Simulation summary

formula  symmetry  theory  result
Fe2Al3  I4/mmm  r2SCAN meta-GGA  bare intraband plasma frequency ħω_p 2.93 eV; first (lowest) plasmon energy 19.98 eV; solar-weighted absorptance of an optically thick sample 53 %; luminous transmittance of a 10 nm thick film 28 %; average interband ε₂ between 800 and 2500 nm 17
Tl2CoTh6  P-62m, No. 189  r2SCAN meta-GGA  bare intraband plasma frequency ħω_p 3.76 eV; minimum Drude plasma frequency over polarization directions 2.91 eV; first (lowest) plasmon energy 12.21 eV; quasi-static Q_LSPR (−ε_1/ε_2) at 633 nm 0.51; solar-weighted absorptance of an optically thick sample 30 %; luminous transmittance of a 10 nm thick film 16 %